C26H22Ag2F14O4S2 (No. 2) was studied in r2SCAN+rVV10, where its mean Bader charge (Ag) equals 0.58 e, its mean Bader charge (H) equals 0.05 e, its mean Bader charge (C) equals 0.46 e, its mean Bader charge (O) equals -1.22 e, its mean Bader charge (S) equals 0.01 e and its mean Bader charge (F) equals -0.67 e. C12H21N2NaS (P-1) was studied in r2SCAN+rVV10, where its mean Bader charge (Na) equals 0.87 e, its mean Bader charge (C) equals 0.12 e, its mean Bader charge (N) equals -1.10 e, its mean Bader charge (H) equals 0.02 e and its mean Bader charge (S) equals -0.55 e. Within r²SCAN, the zirconium rhodium silicide ZrRh4Si2 (No. 62) is found to have a mean Bader charge (Zr) of 1.80 e, a mean Bader charge (Rh) of -0.85 e and a mean Bader charge (Si) of 0.79 e. Within r²SCAN, Na2Mg2(SO4)3 (C2/c) is found to have a mean Bader charge (Na) of 0.90 e, a mean Bader charge (Mg) of 1.80 e, a mean Bader charge (S) of 4.14 e and a mean Bader charge (O) of -1.48 e. La8Te (P-62m) was studied in r²SCAN, where its mean Bader charge (La) equals 0.19 e and its mean Bader charge (Te) equals -1.48 e. the tantalum niobium palladium boride TaNbPd2B2 (No. 38) was studied in r²SCAN, where its mean Bader charge (Ta) equals 1.56 e, its mean Bader charge (Nb) equals 1.45 e, its mean Bader charge (Pd) equals -0.61 e and its mean Bader charge (B) equals -0.89 e. Gd(OH)Se (No. 11) was studied in r²SCAN, where its mean Bader charge (Gd) equals 2.04 e, its mean Bader charge (O) equals -1.34 e, its mean Bader charge (H) equals 0.59 e and its mean Bader charge (Se) equals -1.29 e. the Ce-Ni compound CeNi5 (No. 191) was studied in r²SCAN, where its mean Bader charge (Ce) equals 1.46 e and its mean Bader charge (Ni) equals -0.29 e. the strontium aluminum silicide Sr6AlSi2 (No. 12) was studied in r²SCAN, where its mean Bader charge (Sr) equals 1.16 e, its mean Bader charge (Al) equals -2.22 e and its mean Bader charge (Si) equals -2.03 e. Within r²SCAN, YRh2Al10 (Cmcm) is found to have a mean Bader charge (Y) of 1.55 e, a mean Bader charge (Rh) of -4.69 e and a mean Bader charge (Al) of 0.78 e. Tl3AcU2Te6 (C2/m) was studied in r2SCAN+rVV10, where its mean Bader charge (Tl) equals 0.48 e, its mean Bader charge (Ac) equals 1.86 e, its mean Bader charge (U) equals 1.69 e and its mean Bader charge (Te) equals -1.12 e. Li7N2Cl (No. 166) was studied in r²SCAN, where its mean Bader charge (Li) equals 0.86 e, its mean Bader charge (N) equals -2.51 e and its mean Bader charge (Cl) equals -0.97 e. the Pu-Ir compound Pu5Ir3 (No. 140) was studied in r²SCAN, where its mean Bader charge (Pu) equals 1.04 e and its mean Bader charge (Ir) equals -1.74 e. the Y-Ni-In-Ga compound Y3NiIn3Ga2 (No. 189) was studied in r²SCAN, where its mean Bader charge (Y) equals 1.58 e, its mean Bader charge (Ni) equals -0.93 e, its mean Bader charge (In) equals -0.38 e and its mean Bader charge (Ga) equals -1.34 e. Within r²SCAN, the V-Mo compound V5Mo4 (No. 139) is found to have a mean Bader charge (V) of 0.45 e and a mean Bader charge (Mo) of -0.56 e. Within r2SCAN+U+rVV10, the manganese platinum iodide Mn2PtI8 (No. 12) is found to have a mean Bader charge (Mn) of 1.16 e, a mean Bader charge (Pt) of 0.10 e and a mean Bader charge (I) of -0.30 e. Within r²SCAN, LaNi3Au2 (P6/mmm) is found to have a mean Bader charge (La) of 1.65 e, a mean Bader charge (Ni) of -0.07 e and a mean Bader charge (Au) of -0.73 e. C14H10BrF3O4 (No. 2) was studied in r2SCAN+rVV10, where its mean Bader charge (C) equals 0.44 e, its mean Bader charge (H) equals 0.08 e, its mean Bader charge (O) equals -1.19 e, its mean Bader charge (Br) equals -0.17 e and its mean Bader charge (F) equals -0.68 e. Within r2SCAN+U, the zinc cobalt fluoride ZnCoF6 (No. 148) is found to have a mean Bader charge (Zn) of 1.60 e, a mean Bader charge (Co) of 2.02 e and a mean Bader charge (F) of -0.60 e. Within r²SCAN, HfNiAu (Cmcm) is found to have a mean Bader charge (Hf) of 1.74 e, a mean Bader charge (Ni) of -0.62 e and a mean Bader charge (Au) of -1.13 e. the nickel manganese tin oxide NiMn2SnO6 (No. 1) was studied in r2SCAN+U, where its mean Bader charge (Ni) equals 1.35 e, its mean Bader charge (Mn) equals 1.83 e, its mean Bader charge (Sn) equals 2.52 e and its mean Bader charge (O) equals -1.26 e. K2PdHgH6 (Fm-3m) was studied in r²SCAN, where its mean Bader charge (K) equals 0.83 e, its mean Bader charge (Pd) equals 0.09 e, its mean Bader charge (Hg) equals -0.07 e and its mean Bader charge (H) equals -0.28 e. the calcium rhodium indium arsenide Ca2Rh4InAs3 (No. 115) was studied in r²SCAN, where its mean Bader charge (Ca) equals 1.43 e, its mean Bader charge (Rh) equals -0.59 e, its mean Bader charge (In) equals 0.56 e and its mean Bader charge (As) equals -0.35 e. Within r²SCAN, the Pt-Au-Ga compound PtAu2Ga6 (No. 71) is found to have a mean Bader charge (Pt) of -1.37 e, a mean Bader charge (Au) of -1.15 e and a mean Bader charge (Ga) of 0.61 e.